Calculated properties

PBEsol on HSE06 bands with spin–orbit coupling gives GaBP2 (space group P-4m2) (+3% biaxial strain in the (001) plane) a hole mobility μh at 300 K (averaged over directions) of 559.4 cm2/V·s and an average μh in the strain plane at 300 K of 531.9 cm2/V·s.
PBEsol on HSE06 bands with spin–orbit coupling gives tetragonal PbTiO3 (space group P4mm) (+1% biaxial strain in the (001) plane) a hole mobility μh at 300 K (averaged over directions) of 82.28 cm2/V·s, an average μh in the strain plane at 300 K of 102.7 cm2/V·s and a component of the hole mobility tensor normal to the strained plane at 300 K of 41.40 cm2/V·s.